Calculated properties

- Sr$_4$N$_2$Se (space group Cmcm), at 300 K: r2SCAN median group velocity of heat-carrying phonons along the direction of lowest thermal conductivity 1.5 km/s, median lifetime of the phonons responsible for heat conduction along the hardest heat-flow direction 3.7 ps
- CsSi(P2O7)F (space group P21), at 600 K: r2SCAN median group velocity v$_g$ of the heat carriers in the direction of maximum thermal conductivity 1.9 km/s, median lifetime of heat-carrying phonons along the direction of highest thermal conductivity 0.66 ps
- AlB2-type MgB$_2$, at 600 K: r2SCAN median group velocity of heat-carrying phonons along the direction of lowest thermal conductivity 4.8 km/s, median lifetime of the phonons responsible for heat conduction along the hardest heat-flow direction 4.7 ps
- groutite (MnO$_2$H), at 300 K: r2SCAN+U median group velocity v$_g$ of the heat carriers in the direction of maximum thermal conductivity 4.1 km/s, median lifetime of heat-carrying phonons along the direction of highest thermal conductivity 9.1 ps